DFT results

DFT (r2SCAN) gives an interstitial N atom in α-Ta₅Si₃ a binding energy E_b of one inserted N atom of 0.41 eV, a partial atomic volume of a single added N atom of 7.7 Å3 and a difference in total cell magnetic moment (with minus without one interstitial N atom) of 0.00 μ_B. DFT (r2SCAN) gives an interstitial N atom in Zr₄SiC₃ [P6₃/mmc, No. 194] a binding energy E_b of one inserted N atom of 1.35 eV, a partial atomic volume of a single added N atom of 5.4 Å3 and a difference in total cell magnetic moment (with minus without one interstitial N atom) of 0.00 μ_B.